Computed values

[PBEsol] Be2Cd2S3Se (space group P3m1): unit cell volume (8 atoms) = 157.9 Å³
[MACE-MPA-0 (machine-learned potential)] CaH₄O₂Br₂ (space group C2/m): unit cell volume = 345.7 Å³, number of formula units Z = 2, volume per atom = 19.21 Å³
[r2SCAN] NaTiSe₂ (space group C2/c): volume of the conventional unit cell = 375.1 Å³, number of formula units Z = 4, volume per atom = 23.44 Å³
[HSE06] AuAsO₄ (space group C2/c): volume of the unit cell = 383.3 Å³, number of atoms in the cell = 24, volume per atom = 15.97 Å³
[SevenNet-0 (machine-learned potential)] BaMgAg₂P₂O₈ (space group P3̄): unit cell volume = 184.0 Å³, number of atoms in the cell = 14
[r2SCAN] NbNiGe (space group Pnma): volume of the unit cell (12 atoms) = 169.6 Å³
[PBEsol] ordered Mg₀.₂Zn₀.₈O (space group C2/m): volume of the unit cell (20 atoms) = 192.7 Å³
[SevenNet-0 (machine-learned potential)] CsLiMnTe₂ (space group I4̄m2) (remark: not the ground state): volume of the conventional unit cell = 341.9 Å³, number of formula units Z = 2
[EAM (force field)] CuAuAg₄ (space group C2/m): volume of the unit cell = 194.4 Å³, number of atoms in the cell = 12
[PBEsol] ordered Ta₀.₂₅Nb₀.₇₅N (space group P2₁/m): volume of the unit cell (16 atoms) = 168.9 Å³
[PBEsol] ordered SbGaS₂.₅Se₀.₅ (space group C2): unit cell volume = 487.1 Å³, number of atoms in the cell = 20, volume per atom = 24.35 Å³
[LDA] Pb3SnSe3Te (space group R3m): cell volume V (hexagonal axes) = 669.6 Å³, number of atoms in the cell = 24
[r2SCAN+rVV10] Sn₂(PO₄)F (space group P2₁/c): conventional cell volume (32 atoms) = 505.9 Å³
[r2SCAN] NiAs2 (space group Fm-3m): unit-cell volume (Z = 4) = 196.8 Å³
[r2SCAN] ZrS (space group P4/nmm): cell volume = 71.99 Å³, number of atoms in the cell = 4, volume per atom = 18.00 Å³
[PBE+D3(BJ)] TaWSe2Te2 (space group P3m1): unit cell volume = 271.4 Å³, number of formula units Z = 2, volume per atom = 22.61 Å³
[PET-OMat-S (machine-learned potential)] SnSb₂Se₂Te₂ (space group R3̄m): unit cell volume (hexagonal axes, Z = 3) = 608.9 Å³
[SevenNet-l3i5+D3(BJ) (machine-learned potential)] SnSSe (space group C2/m): unit-cell volume (Z = 8) = 586.9 Å³, volume per atom = 24.46 Å³
[r2SCAN+rVV10] K₂SrCd₂S₄ (space group C2/m): volume of the unit cell = 484.7 Å³, number of atoms in the cell = 18
[PBEsol] Cu₂SiTe₃ (space group Cm): volume of the unit cell = 614.3 Å³, number of formula units Z = 4
[r2SCAN] InGa₅BP₇ (space group R3m): unit cell volume (hexagonal axes, 42 atoms) = 830.7 Å³
[r2SCAN] ScZrSn₄ (space group I4₁md): conventional cell volume (Z = 4) = 560.4 Å³, volume per atom = 23.35 Å³
[r2SCAN+U] monoclinic BiMnO₃ (space group C2/c): cell volume V = 499.6 Å³, number of atoms in the cell = 40
[mBEEF] BaSrCaS3 (space group C2/m): unit cell volume (Z = 4) = 680.0 Å³, volume per atom = 28.34 Å³